DFT results

crystal; symmetry; system; theory; work function [eV]
tetragonal intermetallic TmCr4Al8(110) surface; I4/mmm; terminated by 2 Al, with 2 Al and TmCr2 beneath; r2SCAN; 4.6